At the r2SCAN+rVV10 level, GdSI (space group Pmmn) shows a calculated layer band gap of 2.89 eV, a calculated layer least direct gap of 3.02 eV and a calculated layer band gap with spin-orbit coupling of 2.74 eV. According to AM05, Zn3Al2S5Se (space group R3) (remark: doubtful: it includes the strain energy of another functional's geometry) has a formation energy of -0.82 eV/atom. According to PBEsol, BaV4O6 (space group P4/mmm, tetragonal) has a formation energy of -2.51 eV/atom. At the HSE06+BSE level, CSe2 (space group P42/mnm) shows a binding energy of the lowest direct exciton of 2.228 eV.